First-principles data

2H-CuScO2, -1% uniaxial strain along [1-100] / r2SCAN / min. optical phonon freq. at Γ (imag. as negative) 52.45 cm-1 / mean electronic dielectric constant ε∞ 5.516 / directionally averaged long-wavelength refractive index 2.349
ZrIr2Ga (I4/mmm), on the lattice of TiIr2Ga / PBEsol / min. optical phonon freq. at Γ (imag. as negative) 152.2 cm-1 / phonon-induced electrical resistivity parallel to the basal plane at 300 K 31.73 μΩ cm / c-axis electron-phonon resistivity at 300 K 3.569 μΩ cm / total EPC strength λ 0.213 / electronic mean free path at T = 300 K 18.45 nm
RbCl2F (P4/mmm, #123), +0.5% uniaxial strain along [100] / LDA / min. optical phonon freq. at Γ (imag. as negative) 46.81 cm-1
pyrite-type SnO2, +0.75% shear strain between [110] and [001] / PET-MAD-S 1.6 (machine-learned potential) / min. optical phonon freq. at Γ (imag. as negative) 107.4 cm-1
ordered Mo0.5W0.5Si2 (Cmmm, #65), on the lattice of MoWGe4 / PBEsol / min. optical phonon freq. at Γ (imag. as negative) 136.7 cm-1
Pb2In2STe4 (R3m) / rVV10 / min. optical phonon freq. at Γ (imag. as negative) 13.95 cm-1
PtCaGe (P-62m, #189) / PET-OMat-S (machine-learned potential) / min. optical phonon freq. at Γ (imag. as negative) 61.98 cm-1
PtGdMgGe2 (I-4m2, #119) / r2SCAN / min. optical phonon freq. at Γ (imag. as negative) 73.14 cm-1
Pb2ZnSSe2 (P-3m1), on the lattice of Pb2SnSSe2 / r2SCAN / min. optical phonon freq. at Γ (imag. as negative) -86.08 cm-1
Pt2YCa (P4/mmm, #123), -0.75% uniaxial strain along [001] / PBEsol / min. optical phonon freq. at Γ (imag. as negative) 74.64 cm-1
Fe2Pt2Co (I4mm, #107) / r2SCAN / min. optical phonon freq. at Γ (imag. as negative) 75.35 cm-1
Pt4FePd3 (P4/mmm, #123) / PET-OMat-S (machine-learned potential) / min. optical phonon freq. at Γ (imag. as negative) 40.56 cm-1
CoSi2 (I4/mcm, #140) / r2SCAN / min. optical phonon freq. at Γ (imag. as negative) 179.5 cm-1
Au3NbS2Se2 (Cmm2) / r2SCAN / min. optical phonon freq. at Γ (imag. as negative) 22.27 cm-1
AuLi2Br (Fm-3m, #225) / PET-MAD-S 1.6 (machine-learned potential) / min. optical phonon freq. at Γ (imag. as negative) -34.69 cm-1
Cd2MgSeTe2 (Cm, #8), at 8 GPa / r2SCAN / min. optical phonon freq. at Γ (imag. as negative) 18.11 cm-1
PbSnGe2 (Pmc2_1, #26) / MACE-MPA-0 (machine-learned potential) / min. optical phonon freq. at Γ (imag. as negative) 29.67 cm-1
CoSrS2O8 (C2/m, #12), on the lattice of BaCoS2O8 / PET-OMat-S (machine-learned potential) / min. optical phonon freq. at Γ (imag. as negative) -33.17 cm-1
WLuO4 (Cmmm, #65) / PET-OMat-S (machine-learned potential) / min. optical phonon freq. at Γ (imag. as negative) 71.84 cm-1
NiPtCoMn (Pmmm, #47), +0.75% biaxial strain in the (001) plane / PBEsol / min. optical phonon freq. at Γ (imag. as negative) 157.8 cm-1
InGa5BP7 (R3m) / GFN1-xTB (tight binding) / min. optical phonon freq. at Γ (imag. as negative) 36.42 cm-1
AlTe (R-3m, #166), started as C2/m / rev-vdW-DF2 / min. optical phonon freq. at Γ (imag. as negative) 48.83 cm-1 / orientation-averaged phonon thermal conductivity at 300 K 9.671 W/mK / 300 K lattice thermal conductivity (LTC) transverse to the c axis 13.73 W/mK / isotopically pure lattice thermal conductivity κ_pure at 300 K, averaged over x, y and z 10.32 W/mK
orthorhombic NiGe / r2SCAN / min. optical phonon freq. at Γ (imag. as negative) 105.0 cm-1
SnAg2Co3 (C2/m, #12) / PBEsol / min. optical phonon freq. at Γ (imag. as negative) 72.02 cm-1